r2SCAN predicts that Au3Ga (space group R3) (remark: doubtful: it includes the strain energy of another functional's geometry) has a total-energy difference E − E_Immm of 6.25 meV/atom.